First-principles data

Y2CuAuGe2 [P3m1] by r²SCAN → solar-weighted absorptance of an optically thick sample 46 %, daylight transmittance of a 10 nm film 16 %, spectral width of the hyperbolic regime 0.00 eV, ⟨ε<sub>2</sub>^inter⟩ (800–2500 nm) 13
orthorhombic ordered Ta<sub>0.5</sub>Nb<sub>0.5</sub>P [#44] by r²SCAN → solar-weighted absorptance of an optically thick sample 50 %, daylight transmittance of a 10 nm film 22 %, spectral width of the hyperbolic regime 0.00 eV, ⟨ε<sub>2</sub>^inter⟩ (800–2500 nm) 27
cubic SrAu<sub>4</sub>Te [#216] by r²SCAN → solar-weighted absorptance of an optically thick sample 49 %, daylight transmittance of a 10 nm film 19 %, ⟨ε<sub>2</sub>^inter⟩ (800–2500 nm) 16